Crystal	Symmetry	Functional	Result
UBN	Cmcm, no. 63	r²SCAN	U 6d orbital occupancy per atom 2.1; mean energy of the filled uranium 6d states measured from the Fermi level -4.02 eV; U 5f orbital occupancy per atom 2.8; mean energy of the filled uranium 5f states measured from the Fermi level -1.12 eV; B 2p orbital occupancy per atom 2.0; mean energy of the filled boron 2p states measured from the Fermi level -4.43 eV
Ti<sub>4</sub>Ir<sub>2</sub>Pt<sub>3</sub>	C2/m, no. 12	r²SCAN	Ti 3d orbital occupancy per atom 2.8; mean energy of the filled titanium 3d states measured from the Fermi level -2.48 eV; Ir 5d orbital occupancy per atom 8.0; mean energy of the filled iridium 5d states measured from the Fermi level -3.28 eV; Pt 5d orbital occupancy per atom 8.9; mean energy of the filled platinum 5d states measured from the Fermi level -4.11 eV
CaMg<sub>2</sub>Zn<sub>2</sub>Sn<sub>2</sub>	R-3m, no. 166	r²SCAN	Zn 3d orbital occupancy per atom 10; mean energy of the filled zinc 3d states measured from the Fermi level -8.01 eV; Sn 5s orbital occupancy per atom 1.7; mean energy of the filled tin 5s states measured from the Fermi level -7.73 eV; Sn 5p orbital occupancy per atom 4.1; mean energy of the filled tin 5p states measured from the Fermi level -2.71 eV
BaSrYNbO6	F-43m	r²SCAN	O 2p orbital occupancy per atom 5.1; mean energy of the filled oxygen 2p states measured from the valence band edge -1.74 eV